r²SCAN run on monoclinic Nb6C5 (C2/m) finished: density of states at the Fermi level = 0.36 per eV per atom
r²SCAN+SOC run on TlLuS2 (R-3m), electrons finished: highest power factor normalised by the relaxation time at room temperature = 13 ×10¹⁰ W/(m K² s), highest power factor normalised by the relaxation time at 600 K = 34 ×10¹⁰ W/(m K² s), highest power factor normalised by the relaxation time at 900 K = 57 ×10¹⁰ W/(m K² s)
r²SCAN+U run on V2OF5 (P1) finished: effective electron mass m*_e (∥ [1−10]) = 18 m₀
r²SCAN+U run on Ti2VO5(OH) (P21/c) finished: 300 K effective density of valence-band states N_V = 2.5e+20 cm^-3, E(VB) − E(VB−1) in the spin channel of the valence-band maximum = 0.00 eV, energy distance to the opposite-spin VBM = 1.63 eV
r²SCAN run on wolframite-type indium tantalate finished: In 5s orbital occupancy per atom = 0.5, band center ε_5s − E_VBM of occupied In states = -4.91 eV, In 5p orbital occupancy per atom = 0.7, band center ε_5p − E_VBM of occupied In states = -3.33 eV, Ta 5d orbital occupancy per atom = 2.3, band center ε_5d − E_VBM of occupied Ta states = -3.35 eV
GGA-PBEsol run on Al3B2As5 (Imm2), +3% (100) biaxial strain, out-of-plane dimension fixed finished: lowest Γ-point phonon frequency excluding acoustic modes (imaginary reported as negative) = 76.41 cm-1
r²SCAN+rVV10 run on rhombohedral NiS (02-21) on rhombohedral InBO3 (10-11) finished: shortest interfacial contact distance = 1.95 Å, interface dipole potential step ΔV = 0.658 eV
r²SCAN run on TiNb3V8 (P3m1) (remark: metallic, and in good metals electrons carry most of the heat) finished: electronic thermal conductivity from the Wiedemann–Franz law at room temperature = 6.1 W/mK, Pugh's ductility index (B/G) = 6.44, P-wave velocity V_P = 5.74 km/s, transverse sound velocity = 2.06 km/s, average sound speed v_avg = 2.34 km/s, Debye temp. = 283 K, minimum lattice thermal conductivity κ_min = 0.90 W/mK
r²SCAN shifted to the HSE06 gap run on CeRhTe (F-43m) finished: refractive index extrapolated to infinite wavelength = 3.70, optical dielectric constant = 13.7, index of refraction at 589 nm = 4.00, absorption threshold for vertical transitions at α = 1 μm⁻¹ = 1.52 eV, calculated absorption threshold measured from the band-gap energy = 0.26 eV, absorption threshold for vertical transitions at α = 10 μm⁻¹ = 1.52 eV
r²SCAN+rVV10 and r²SCAN run on rhombohedral CsGeCl3 (R3m) finished: maximum thickness-shear electromechanical coupling coefficient k² = 3.7 %, maximum e_31,f of a clamped film = 0.14 C m⁻², maximum energy harvesting figure of merit = 0.22 GPa
r²SCAN run on AgAsS (Pnma) finished: lowest Γ-point phonon frequency excluding acoustic modes (imaginary reported as negative) = 14.58 cm-1, average lattice thermal conductivity at room temperature = 0.998 W/mK, average lattice thermal conductivity of the isotopically pure crystal at room temperature = 1.000 W/mK
r²SCAN run on MgHfO3 (R32) (remark: doubtful) finished: harmonic mean of the directional hole effective masses = 9.141 m₀
r²SCAN run on Y5Ru2Rh (I4/mcm) finished: density of states at the Fermi level = 0.53 per eV per atom
r²SCAN run on Sc3Mg2Al (P-3m1) finished: ε_1 at 633 nm = -3.9, imaginary relative permittivity (2nk) at 633 nm = 21
HSE run on C3H5F5N2O2V2 (P21) finished: magnitude of the largest V magnetic moment within atomic spheres = 0.73 μ_B, magnitude of the largest O magnetic moment within atomic spheres = 0.12 μ_B
r²SCAN run on LiPuIr (P4/nmm) finished: average QTAIM charge of Li = 0.84 e, average QTAIM charge of Pu = 1.14 e, average QTAIM charge of Ir = -1.99 e